Simulation summary

| crystal | space group | system | functional | remark | result |
|---|---|---|---|---|---|
| DyPdGa | Pnma | - | r2SCAN meta-GGA | - | unscreened plasma energy of free electrons 3.86 eV; least unscreened plasma energy over polarisations 3.14 eV; lowest plasmon 13.57 eV; plasmonic quality −ε1/ε2 at 633 nm 0.47; sunlight absorbed by an opaque piece 39 %; daylight through a 10 nm film 36 % |
| CaMn2PN | Cmcm | - | r2SCAN and HSE06 | - | static dielectric constant 16.7 |
| Ta2PdS6 | C2/m | +3% biaxial strain in the (100) plane | HSE06+D3(BJ) | - | computed smallest direct gap 1.080 eV; energy relative to the unstrained cell 16.62 meV/atom; mean in-plane stress, positive in tension 4.573 GPa |
| LaCoSb2 | P4/nmm | - | HSE06 hybrid DFT | - | computed band gap 0.00 eV |
| MnCu<sub>3</sub> | Pm-3m | Y at infinite dilution | r2SCAN meta-GGA | it replaces Mn | heat of solution at saturation 1.89 eV; change of volume 14.7 Å³ per solute atom |
| NiAs-type MgTe | P6<sub>3</sub>/mmc | -1% uniaxial strain parallel to [1-100] | HLE17 | - | hole mass (harmonic mean over directions) 0.489 m_e |
| BaCa<sub>2</sub>F<sub>6</sub> | Immm | - | HSE06 hybrid DFT | - | computed band gap 8.92 eV |
| KAu<sub>3</sub>Cd<sub>4</sub> | P4/mmm | - | r2SCAN, harmonic | - | top of the phonon spectrum by r2SCAN 147 cm⁻¹; lowest phonon among the waves that double the cell (negative if imaginary) by r2SCAN 20 cm⁻¹; ratio of the lowest phonon gap's upper edge to its lower (1 if there is no gap) by r2SCAN 1; root-mean-square displacement of Au along one axis at 0 K by r2SCAN 0.04 Å; mean frequency of Au's vibrations by r2SCAN 75 cm⁻¹; mean force constant of Au by r2SCAN 82 N/m |